crystal	symmetry	theory	result
monoclinic Zr3BS3	#11	DFT-r2SCAN	volume of the unit cell (14 atoms) 266.6 Å³
BaCoRhGe2	I-4m2	DFT-r2SCAN	volume of the unit cell (10 atoms) 205.7 Å³
tetragonal Cu3BS4	#121	DFT-PBEsol	volume of the unit cell (Z = 2) 244.8 Å³
K3La2PuS6	C2/m	r2SCAN+rVV10	volume of the unit cell 673.4 Å³; number of atoms in the cell 24; volume per atom 28.06 Å³
orthorhombic Th2CoN3	#71	PET-OMat-S (machine-learned potential)	volume of the unit cell 169.3 Å³; number of atoms in the cell 12; volume per atom 14.11 Å³
tetragonal IrRh	#123	DFT-PBEsol	volume of the unit cell 27.52 Å³; number of atoms in the cell 2
Hg2Te2O7	Imm2	r2SCANh	volume of the unit cell 596.2 Å³; number of atoms in the cell 44; volume per atom 13.55 Å³
RbGaBiH	P3m1	DFT-HSE06	volume of the unit cell (4 atoms) 112.5 Å³
tetragonal BaPt2As2	#139	DFT-r2SCAN	volume of the unit cell (20 atoms) 420.2 Å³
KP3	R3	DFT-r2SCAN	volume of the unit cell (hexagonal axes, Z = 18) 2041 Å³
orthorhombic LiMnVO4	#63	r2SCAN+U	volume of the unit cell 316.7 Å³; number of atoms in the cell 28; volume per atom 11.31 Å³
monoclinic SnSe5	#12	r2SCAN+rVV10	volume of the unit cell 304.0 Å³; number of formula units Z 2; volume per atom 25.33 Å³
WMoTiSi3	Amm2	DFT-r2SCAN	volume of the unit cell (Z = 2) 171.1 Å³
orthorhombic ZrCuGa	#62	DFT-PBEsol	volume of the unit cell (Z = 4) 191.8 Å³
tetragonal Li3AgSc8Ni4	#139	PET-OMat-S (machine-learned potential)	volume of the unit cell (32 atoms) 590.9 Å³; volume per atom 18.47 Å³
trigonal KScGeBr6	#163	r2SCAN+rVV10	volume of the unit cell 590.2 Å³; number of atoms in the cell 18; volume per atom 32.79 Å³
tetragonal Li2MgZnAs2	#115	BEEF-vdW	volume of the unit cell 114.3 Å³; number of formula units Z 1; volume per atom 19.06 Å³
monoclinic HgWO4	#15	DFT-HSE06	volume of the unit cell 336.2 Å³; number of formula units Z 4
monoclinic Na2CuTaO4	#13	DFT-r2SCAN	volume of the unit cell 202.2 Å³; number of atoms in the cell 16
rhombohedral MgZrO3	#167	DFT (LDA)	volume of the unit cell (hexagonal axes) 351.7 Å³; number of atoms in the cell 30
Gd7Ni8AlO16	P-1	DFT-r2SCAN	volume of the unit cell (Z = 1) 481.3 Å³
Ba2NdN2	P-3m1	r2SCAN+rVV10	volume of the unit cell (10 atoms) 262.2 Å³
rhombohedral Al2B5N6P	#160	PET-MAD-S 1.6 (machine-learned potential)	volume of the unit cell (hexagonal axes) 334.2 Å³; number of formula units Z 3
tetragonal SrSnS2	#92	r2SCAN+rVV10	volume of the unit cell 837.4 Å³; number of formula units Z 8